First-principles data

r2SCAN run on Al2Eu (100) in Fd-3m, terminated by half a layer of Al, with Eu beneath finished: average surface stress (fxx + fyy)/2 (positive in tension) = 0.8 N/m